Computed values

| Formula | Symmetry | Case | Theory | Calculated band gap [eV] | observed |
|---|---|---|---|---|---|
| Ni₂RhPt | I4̄m2 | - | r2SCAN | 0.0 | - |
| C11H13NO | P21 | - | HSE06 | 4.7 | - |
| Ba₃GaWN₅ | C2/m | NM calculation | r2SCAN | 2.1 | - |
| RhSbS | P2₁3 | - | r²SCAN+rVV10 | 1.1 | - |
| CuSc₅Te₈ | F4̄3m | - | HSE06 | 1.2 | - |
| NaPS₂ | R3m | - | LC-ωPBE | 5.6 | - |
| Sc₃ZnB₅ | P3̄m1 | - | r2SCAN | 0.0 | - |
| tristrontium aluminate | I4/mmm | - | LDA | 2.0 | Sr3Al2O6 (Pa-3): band gap 6.3 eV |
| TlIn₄I₄Br | Immm | - | HSE06 | 1.9 | - |
| Rb3Pb2PaS6 | C2/m | - | HSE06 | 2.7 | - |
| Rb₂TeS₄ | C2 | - | HSE06 | 2.3 | - |
| RbTiI3 | P1 | - | HSE06 | 2.5 | - |